DFT results

Compound	Symmetry	Method	Result
Y4Rh3Pd	P4/mmm	r2SCAN	orbital-resolved DOS at E_F for Y 4d (eV⁻¹ per Y atom) 0.41; orbital-resolved DOS at E_F for Rh 4d (eV⁻¹ per Rh atom) 0.51; orbital-resolved DOS at E_F for Pd 4d (eV⁻¹ per Pd atom) 0.16
hexagonal ZrPdCuAl	P63mc	r2SCAN	orbital-resolved DOS at E_F for Zr 4d (eV⁻¹ per Zr atom) 1.29; orbital-resolved DOS at E_F for Pd 4d (eV⁻¹ per Pd atom) 0.32; orbital-resolved DOS at E_F for Cu 3d (eV⁻¹ per Cu atom) 0.18; orbital-resolved DOS at E_F for Al 3p (eV⁻¹ per Al atom) 0.53
tetragonal La2MgPd4Al3	P-4m2	r2SCAN	orbital-resolved DOS at E_F for La 5d (eV⁻¹ per La atom) 1.15; orbital-resolved DOS at E_F for La 4f (eV⁻¹ per La atom) 0.11; orbital-resolved DOS at E_F for Pd 4d (eV⁻¹ per Pd atom) 0.22; orbital-resolved DOS at E_F for Al 3p (eV⁻¹ per Al atom) 0.84
monoclinic Sr5Ca3Mn4Fe4O24	Cm	r2SCAN+U	orbital-resolved DOS at E_F for Sr 4d (eV⁻¹ per Sr atom) 0.004; orbital-resolved DOS at E_F for Ca 3d (eV⁻¹ per Ca atom) 0.005; orbital-resolved DOS at E_F for Mn 3d (eV⁻¹ per Mn atom) 0.054; orbital-resolved DOS at E_F for Fe 3d (eV⁻¹ per Fe atom) 0.14; orbital-resolved DOS at E_F for O 2p (eV⁻¹ per O atom) 0.14
monoclinic Rb7Au4Br	Cm	r2SCAN	orbital-resolved DOS at E_F for Au 5d (eV⁻¹ per Au atom) 0.008; orbital-resolved DOS at E_F for Br 4p (eV⁻¹ per Br atom) 0.050
orthorhombic YZn5Ga2	Immm	r2SCAN	orbital-resolved DOS at E_F for Y 4d (eV⁻¹ per Y atom) 0.66; orbital-resolved DOS at E_F for Zn 3d (eV⁻¹ per Zn atom) 0.009; orbital-resolved DOS at E_F for Ga 4s (eV⁻¹ per Ga atom) 0.025; orbital-resolved DOS at E_F for Ga 4p (eV⁻¹ per Ga atom) 0.30
tetragonal TaNiPtCu	I-4m2	r2SCAN	orbital-resolved DOS at E_F for Ta 5d (eV⁻¹ per Ta atom) 0.92; orbital-resolved DOS at E_F for Ni 3d (eV⁻¹ per Ni atom) 0.48; orbital-resolved DOS at E_F for Pt 5d (eV⁻¹ per Pt atom) 0.18; orbital-resolved DOS at E_F for Cu 3d (eV⁻¹ per Cu atom) 0.058
orthorhombic LuZn3	Pnma	r2SCAN	orbital-resolved DOS at E_F for Lu 5d (eV⁻¹ per Lu atom) 0.89; orbital-resolved DOS at E_F for Lu 4f (eV⁻¹ per Lu atom) 0.001; orbital-resolved DOS at E_F for Zn 3d (eV⁻¹ per Zn atom) 0.010
tetragonal Ag3Al4	I4mm	r2SCAN	orbital-resolved DOS at E_F for Ag 4d (eV⁻¹ per Ag atom) 0.057; orbital-resolved DOS at E_F for Al 3p (eV⁻¹ per Al atom) 0.28
La2Pd3AgAs4	P-4m2	r2SCAN	orbital-resolved DOS at E_F for La 5d (eV⁻¹ per La atom) 0.28; orbital-resolved DOS at E_F for La 4f (eV⁻¹ per La atom) 0.11; orbital-resolved DOS at E_F for Pd 4d (eV⁻¹ per Pd atom) 0.28; orbital-resolved DOS at E_F for Ag 4d (eV⁻¹ per Ag atom) 0.073; orbital-resolved DOS at E_F for As 4s (eV⁻¹ per As atom) 0.032; orbital-resolved DOS at E_F for As 4p (eV⁻¹ per As atom) 0.33
tetragonal Mg2AgGa5	I4/mmm	r2SCAN	orbital-resolved DOS at E_F for Ag 4d (eV⁻¹ per Ag atom) 0.067; orbital-resolved DOS at E_F for Ga 4s (eV⁻¹ per Ga atom) 0.13; orbital-resolved DOS at E_F for Ga 4p (eV⁻¹ per Ga atom) 0.39
hexagonal CaCu6Ga4	P-6m2	r2SCAN	orbital-resolved DOS at E_F for Ca 3d (eV⁻¹ per Ca atom) 0.50; orbital-resolved DOS at E_F for Cu 3d (eV⁻¹ per Cu atom) 0.11; orbital-resolved DOS at E_F for Ga 4s (eV⁻¹ per Ga atom) 0.057; orbital-resolved DOS at E_F for Ga 4p (eV⁻¹ per Ga atom) 0.45